C15H10O2 (P-1), at 4.5 gigapascals by HSE06+D3 => first-shell C bond distance (max.) 1.468 Å, relative volume change -18.01 %
Ta2Mo4C3 (C2/m), -1.6% biaxial strain in the (001) plane by r²SCAN => first-shell C bond distance (max.) 2.156 Å, strain along the (001) plane normal 1.322 %